Within HSE06 + SOC, holes in monoclinic C$_{12}$H$_{18}$BaN$_8$O$_{10}$ in C2 is found to have a Seebeck coefficient at 300 K (doping 1e+18 per cm³) of 720 μV/K, a Seebeck coefficient at 300 K (doping 1e+19 per cm³) of 521 μV/K, a Seebeck coefficient at 300 K (doping 1e+20 per cm³) of 321 μV/K and a Seebeck coefficient at 300 K (doping 1e+21 per cm³) of 105 μV/K.
Electrons in monoclinic LaAsO$_3$ in P2$_1$/m was studied in r²SCAN + SOC, where its Seebeck coefficient at 300 K (doping 1e+18 per cm³) equals -577 μV/K, its Seebeck coefficient at 300 K (doping 1e+19 per cm³) equals -380 μV/K, its Seebeck coefficient at 300 K (doping 1e+20 per cm³) equals -194 μV/K and its Seebeck coefficient at 300 K (doping 1e+21 per cm³) equals -67 μV/K.
Within HSE06 + SOC, electrons in monoclinic BaTi(AsO$_4$)$_2$ in C2/m is found to have a Seebeck coefficient at 300 K (doping 1e+18 per cm³) of -594 μV/K, a Seebeck coefficient at 300 K (doping 1e+19 per cm³) of -396 μV/K, a Seebeck coefficient at 300 K (doping 1e+20 per cm³) of -200 μV/K and a Seebeck coefficient at 300 K (doping 1e+21 per cm³) of -40 μV/K.
Within HSE06 + SOC, electrons in orthorhombic potassium thiocyanate is found to have a Seebeck coefficient at 300 K (doping 1e+18 per cm³) of -545 μV/K, a Seebeck coefficient at 300 K (doping 1e+19 per cm³) of -349 μV/K, a Seebeck coefficient at 300 K (doping 1e+20 per cm³) of -169 μV/K and a Seebeck coefficient at 300 K (doping 1e+21 per cm³) of -61 μV/K.
Holes in tetragonal Zr$_3$Pt$_4$Sb$_4$ in I$\bar{4}$2m was studied in r²SCAN + SOC (remark: The undoped crystal's own electrons and holes change the coefficient by 10 μV/K or more up to 10¹⁸ per cm³ at 900 K, and the second set's often at heavier doping and lower temperature too. Those values hang on the gap, and on giving electrons and holes the same relaxation time. HSE06 gives these bands a gap of 1.31 eV), where its Seebeck coefficient at 300 K (doping 1e+18 per cm³) equals 518 μV/K, its Seebeck coefficient at 300 K (doping 1e+19 per cm³) equals 329 μV/K, its Seebeck coefficient at 300 K (doping 1e+20 per cm³) equals 178 μV/K and its Seebeck coefficient at 300 K (doping 1e+21 per cm³) equals 60 μV/K.
Within r²SCAN + SOC, electrons in monoclinic Sn$_2$SeS$_3$ in Cm is found to have a Seebeck coefficient at 300 K (doping 1e+18 per cm³) of -546 μV/K, a Seebeck coefficient at 300 K (doping 1e+19 per cm³) of -350 μV/K, a Seebeck coefficient at 300 K (doping 1e+20 per cm³) of -166 μV/K and a Seebeck coefficient at 300 K (doping 1e+21 per cm³) of -46 μV/K.
Within HSE06 + SOC, electrons in Li2GeF6 in P42/mnm is found to have a Seebeck coefficient at 300 K (doping 1e+18 per cm³) of -467 μV/K, a Seebeck coefficient at 300 K (doping 1e+19 per cm³) of -272 μV/K, a Seebeck coefficient at 300 K (doping 1e+20 per cm³) of -103 μV/K and a Seebeck coefficient at 300 K (doping 1e+21 per cm³) of -25 μV/K.
Holes in rhombohedral Te$_2$Se in R3m was studied in r²SCAN + SOC (remark: The undoped crystal's own electrons and holes change the coefficient by 10 μV/K or more up to 10¹⁹ per cm³ at 600 K and up to 10²⁰ at 900 K, and the second set's often at heavier doping and lower temperature too. Those values, of which some even have their sign reversed, hang on the gap, and on giving electrons and holes the same relaxation time. r2SCAN usually makes a gap too narrow. HSE06 gives these bands a gap of 0.41 eV), where its Seebeck coefficient at 300 K (doping 1e+18 per cm³) equals 583 μV/K, its Seebeck coefficient at 300 K (doping 1e+19 per cm³) equals 391 μV/K, its Seebeck coefficient at 300 K (doping 1e+20 per cm³) equals 222 μV/K and its Seebeck coefficient at 300 K (doping 1e+21 per cm³) equals 101 μV/K.
Within HSE06 + SOC, electrons in Sn(PO4)F in Pnma is found to have a Seebeck coefficient at 300 K (doping 1e+18 per cm³) of -400 μV/K, a Seebeck coefficient at 300 K (doping 1e+19 per cm³) of -210 μV/K and a Seebeck coefficient at 300 K (doping 1e+20 per cm³) of -67 μV/K.
Electrons in orthorhombic strontium zirconate in Cmcm was studied in HSE06 + SOC, where its Seebeck coefficient at 300 K (doping 1e+18 per cm³) equals -466 μV/K, its Seebeck coefficient at 300 K (doping 1e+19 per cm³) equals -272 μV/K, its Seebeck coefficient at 300 K (doping 1e+20 per cm³) equals -108 μV/K and its Seebeck coefficient at 300 K (doping 1e+21 per cm³) equals -49 μV/K.
Electrons in monoclinic Ag$_2$CdSiTe$_2$Se$_2$ in C2 was studied in HSE06 + SOC, where its Seebeck coefficient at 300 K (doping 1e+18 per cm³) equals -236 μV/K, its Seebeck coefficient at 300 K (doping 1e+19 per cm³) equals -84 μV/K and its Seebeck coefficient at 300 K (doping 1e+20 per cm³) equals -27 μV/K.
Holes in monoclinic gallium tantalate in C2/m was studied in r²SCAN + SOC (remark: The holes are so heavy that they may hop rather than move in bands, which the calculation assumes), where its Seebeck coefficient at 300 K (doping 1e+18 per cm³) equals 815 μV/K, its Seebeck coefficient at 300 K (doping 1e+19 per cm³) equals 617 μV/K, its Seebeck coefficient at 300 K (doping 1e+20 per cm³) equals 419 μV/K and its Seebeck coefficient at 300 K (doping 1e+21 per cm³) equals 220 μV/K.
Within HSE06 + SOC, electrons in GeBr2F10 in P21/c is found to have a Seebeck coefficient at 300 K (doping 1e+18 per cm³) of -590 μV/K, a Seebeck coefficient at 300 K (doping 1e+19 per cm³) of -392 μV/K, a Seebeck coefficient at 300 K (doping 1e+20 per cm³) of -201 μV/K and a Seebeck coefficient at 300 K (doping 1e+21 per cm³) of -60 μV/K.
Within r²SCAN + SOC, electrons in monoclinic Ba$_2$Bi$_2$O$_2$Se$_3$ in C2/m (remark: The undoped crystal's own electrons and holes change the coefficient by 10 μV/K or more up to 10¹⁸ per cm³ at 900 K, and the second set's often at heavier doping and lower temperature too. Those values hang on the gap, and on giving electrons and holes the same relaxation time. r2SCAN usually makes a gap too narrow. HSE06 gives these bands a gap of 1.42 eV) is found to have a Seebeck coefficient at 300 K (doping 1e+18 per cm³) of -571 μV/K, a Seebeck coefficient at 300 K (doping 1e+19 per cm³) of -373 μV/K, a Seebeck coefficient at 300 K (doping 1e+20 per cm³) of -179 μV/K and a Seebeck coefficient at 300 K (doping 1e+21 per cm³) of -24 μV/K.
Within HSE06 + SOC, holes in Sr(NH2)2 in I41/amd is found to have a Seebeck coefficient at 300 K (doping 1e+18 per cm³) of 714 μV/K, a Seebeck coefficient at 300 K (doping 1e+19 per cm³) of 516 μV/K, a Seebeck coefficient at 300 K (doping 1e+20 per cm³) of 321 μV/K and a Seebeck coefficient at 300 K (doping 1e+21 per cm³) of 147 μV/K.
Electrons in rhombohedral titanium disulfide in R$\bar{3}$m was studied in HSE06 + SOC, where its Seebeck coefficient at 300 K (doping 1e+18 per cm³) equals -592 μV/K, its Seebeck coefficient at 300 K (doping 1e+19 per cm³) equals -394 μV/K, its Seebeck coefficient at 300 K (doping 1e+20 per cm³) equals -206 μV/K and its Seebeck coefficient at 300 K (doping 1e+21 per cm³) equals -72 μV/K.
Within r²SCAN + SOC, holes in tetragonal Th$_2$AlH$_4$ in I4/mcm (remark: The undoped crystal's own electrons and holes change the coefficient by 10 μV/K or more up to 10²¹ per cm³ at 300 K, up to 10²¹ at 600 K and up to 10²¹ at 900 K, and the second set's often at heavier doping and lower temperature too. Those values hang on the overlap, and on giving electrons and holes the same relaxation time. r2SCAN can close a real gap. HSE06 gives these bands no gap) is found to have a Seebeck coefficient at 300 K (doping 1e+18 per cm³) of 4 μV/K, a Seebeck coefficient at 300 K (doping 1e+19 per cm³) of 4 μV/K, a Seebeck coefficient at 300 K (doping 1e+20 per cm³) of 3 μV/K and a Seebeck coefficient at 300 K (doping 1e+21 per cm³) of 2 μV/K.
Within HSE06 + SOC, electrons in tetragonal LaYCu$_2$O$_2$Se$_2$ in P4mm is found to have a Seebeck coefficient at 300 K (doping 1e+18 per cm³) of -344 μV/K, a Seebeck coefficient at 300 K (doping 1e+19 per cm³) of -161 μV/K and a Seebeck coefficient at 300 K (doping 1e+20 per cm³) of -54 μV/K.
Holes in cubic magnesium nitrate in Pa$\bar{3}$ was studied in r²SCAN + SOC (remark: The holes are so heavy that they may hop rather than move in bands, which the calculation assumes), where its Seebeck coefficient at 300 K (doping 1e+18 per cm³) equals 902 μV/K, its Seebeck coefficient at 300 K (doping 1e+19 per cm³) equals 704 μV/K, its Seebeck coefficient at 300 K (doping 1e+20 per cm³) equals 505 μV/K and its Seebeck coefficient at 300 K (doping 1e+21 per cm³) equals 305 μV/K.
Within r²SCAN + SOC, electrons in half-Heusler LuNiBi in F-43m (remark: The undoped crystal's own electrons and holes change the coefficient by 10 μV/K or more up to 10¹⁹ per cm³ at 300 K, up to 10²⁰ at 600 K and up to 10²⁰ at 900 K, and the second set's often at heavier doping and lower temperature too. Those values hang on the gap, and on giving electrons and holes the same relaxation time. HSE06 gives these bands a gap of 0.09 eV) is found to have a Seebeck coefficient at 300 K (doping 1e+18 per cm³) of -60 μV/K, a Seebeck coefficient at 300 K (doping 1e+19 per cm³) of -342 μV/K, a Seebeck coefficient at 300 K (doping 1e+20 per cm³) of -214 μV/K and a Seebeck coefficient at 300 K (doping 1e+21 per cm³) of -57 μV/K.
Electrons in CdZnO2 in Pmn21 was studied in HSE06 + SOC, where its Seebeck coefficient at 300 K (doping 1e+18 per cm³) equals -286 μV/K, its Seebeck coefficient at 300 K (doping 1e+19 per cm³) equals -116 μV/K and its Seebeck coefficient at 300 K (doping 1e+20 per cm³) equals -32 μV/K.
Holes in monoclinic AgHg$_2$InS$_4$ in Cm was studied in HSE06 + SOC, where its Seebeck coefficient at 300 K (doping 1e+18 per cm³) equals 492 μV/K, its Seebeck coefficient at 300 K (doping 1e+19 per cm³) equals 298 μV/K, its Seebeck coefficient at 300 K (doping 1e+20 per cm³) equals 134 μV/K and its Seebeck coefficient at 300 K (doping 1e+21 per cm³) equals 49 μV/K.
Within HSE06 + SOC, holes in ZnSn2O5 in Cmcm is found to have a Seebeck coefficient at 300 K (doping 1e+18 per cm³) of 690 μV/K, a Seebeck coefficient at 300 K (doping 1e+19 per cm³) of 491 μV/K and a Seebeck coefficient at 300 K (doping 1e+20 per cm³) of 295 μV/K.
Within HSE06 + SOC, electrons in monoclinic Ag$_3$Ga(PO$_4$)$_2$ in C2/m is found to have a Seebeck coefficient at 300 K (doping 1e+18 per cm³) of -406 μV/K, a Seebeck coefficient at 300 K (doping 1e+19 per cm³) of -215 μV/K and a Seebeck coefficient at 300 K (doping 1e+20 per cm³) of -70 μV/K.